Simulation summary

Crystal  Space group  Functional  Result
Pt2BaGe  #62  r2SCAN meta-GGA  Ba-site Vzz -6.62 ×10²¹ V/m²; ηQ(Ba) 0.02; absolute value of eQV_zz/h at the barium nucleus 37.8 MHz; highest Ba NQR frequency 18.9 MHz; Ge-site Vzz -6.14 ×10²¹ V/m²; ηQ(Ge) 0.23
Ga3Ca2Si  #8  r2SCAN meta-GGA  Si-site Vzz 2.04 ×10²¹ V/m²; ηQ(Si) 0.62
C18H26K2N2O4S4  #2  r2SCAN+rVV10  K-site Vzz 1.52 ×10²¹ V/m²; ηQ(K) 0.17; absolute value of eQV_zz/h at the potassium nucleus 2.22 MHz; highest K NQR frequency 1.12 MHz; N-site Vzz -8.60 ×10²¹ V/m²; ηQ(N) 0.01
Mn3AgO8  #12  r2SCAN+U  Ag-site Vzz 3.48 ×10²¹ V/m²; ηQ(Ag) 0.29
VRhIr  Cmcm  r2SCAN meta-GGA  V-site Vzz 0.83 ×10²¹ V/m²; ηQ(V) 0.60; absolute value of eQV_zz/h at the vanadium nucleus 1.05 MHz; highest V NQR frequency 0.216 MHz; Rh-site Vzz 0.76 ×10²¹ V/m²
Co2Ba4Se4I5  #87  r2SCAN+rVV10  Ba-site Vzz -4.28 ×10²¹ V/m²; ηQ(Ba) 0.80; absolute value of eQV_zz/h at the barium nucleus 24.4 MHz; highest Ba NQR frequency 13.5 MHz; Co-site Vzz 9.96 ×10²¹ V/m²; ηQ(Co) 0.00
C22H15ClN2  #2  r2SCAN+rVV10  Cl-site Vzz 34.4 ×10²¹ V/m²; ηQ(Cl) 0.14; absolute value of eQV_zz/h at the chlorine nucleus 67.9 MHz; highest Cl NQR frequency 34.1 MHz
AlSr11Sb9  #45  r2SCAN+rVV10  Al-site Vzz -0.86 ×10²¹ V/m²; ηQ(Al) 1; absolute value of eQV_zz/h at the aluminum nucleus 3.06 MHz; highest Al NQR frequency 0.811 MHz
Zr5Fe4Rh  P4/mmm  r2SCAN meta-GGA  Rh-site Vzz -4.11 ×10²¹ V/m²; ηQ(Rh) 0.00
Be13Zr  #226  r2SCAN meta-GGA  Zr-site Vzz 0.00 ×10²¹ V/m²
GaS2  #2  r2SCAN+rVV10  Ga-site Vzz -7.22 ×10²¹ V/m²; ηQ(Ga) 0.59; absolute value of eQV_zz/h at the gallium nucleus 29.9 MHz; highest Ga NQR frequency 15.8 MHz
CoTi2Ge2  #12  r2SCAN meta-GGA  Co-site Vzz -3.56 ×10²¹ V/m²; ηQ(Co) 0.48; absolute value of eQV_zz/h at the cobalt nucleus 36.2 MHz; highest Co NQR frequency 7.57 MHz
C14H20CoN10O8  #2  r2SCAN+rVV10  Co-site Vzz -12.3 ×10²¹ V/m²; ηQ(Co) 0.35; absolute value of eQV_zz/h at the cobalt nucleus 125 MHz; highest Co NQR frequency 26.4 MHz
Ir2NiYSi2  #74  r2SCAN meta-GGA  Y-site Vzz -4.90 ×10²¹ V/m²; ηQ(Y) 0.47; Ni-site Vzz -1.63 ×10²¹ V/m²; ηQ(Ni) 0.82; absolute value of eQV_zz/h at the nickel nucleus 6.38 MHz; highest Ni NQR frequency 3.53 MHz
VBaLiF6  #5  r2SCAN+U  Li-site Vzz 0.029 ×10²¹ V/m²; ηQ(Li) 0.82; absolute value of eQV_zz/h at the lithium nucleus 0.028 MHz; highest Li NQR frequency 0.016 MHz; Ba-site Vzz -8.23 ×10²¹ V/m²; ηQ(Ba) 0.12
In2Sr3GeSi  #44  r2SCAN meta-GGA  Ge-site Vzz -4.83 ×10²¹ V/m²; ηQ(Ge) 0.08; absolute value of eQV_zz/h at the germanium nucleus 22.9 MHz; highest Ge NQR frequency 3.81 MHz; Si-site Vzz -1.70 ×10²¹ V/m²; ηQ(Si) 0.37
Ba3CO3Cl4  #62  r2SCAN meta-GGA  C-site Vzz 3.05 ×10²¹ V/m²; ηQ(C) 0.04
CdRbAsO4  #11  r2SCAN meta-GGA  Rb-site Vzz -4.96 ×10²¹ V/m²; ηQ(Rb) 0.28; absolute value of eQV_zz/h at the rubidium nucleus 16.0 MHz; highest Rb NQR frequency 8.12 MHz; Cd-site Vzz -3.87 ×10²¹ V/m²; ηQ(Cd) 0.22
Ag3Cu2Pd4  #12  r2SCAN meta-GGA  Cu-site Vzz 0.87 ×10²¹ V/m²; ηQ(Cu) 0.81; absolute value of eQV_zz/h at the copper nucleus 4.65 MHz; highest Cu NQR frequency 2.57 MHz
ZnRhNiGe  #119  r2SCAN meta-GGA  Ni-site Vzz 2.05 ×10²¹ V/m²; ηQ(Ni) 0.00; absolute value of eQV_zz/h at the nickel nucleus 8.02 MHz; highest Ni NQR frequency 4.01 MHz; Rh-site Vzz 3.63 ×10²¹ V/m²; ηQ(Rh) 0.00
InPt4Ba2Ge3  #115  r2SCAN meta-GGA  Ba-site Vzz 2.60 ×10²¹ V/m²; ηQ(Ba) 0.86; absolute value of eQV_zz/h at the barium nucleus 14.9 MHz; highest Ba NQR frequency 8.28 MHz; ηQ(In) 0.00
GaAg4Mg5  #123  r2SCAN meta-GGA  Ga-site Vzz -1.43 ×10²¹ V/m²; ηQ(Ga) 0.00; absolute value of eQV_zz/h at the gallium nucleus 5.93 MHz; highest Ga NQR frequency 2.96 MHz
C12H19O4P  P21  r2SCAN+rVV10  P-site Vzz 2.14 ×10²¹ V/m²; ηQ(P) 0.74
Cr4Bi3YO12  #6  r2SCAN+U  Y-site Vzz -5.81 ×10²¹ V/m²; ηQ(Y) 0.19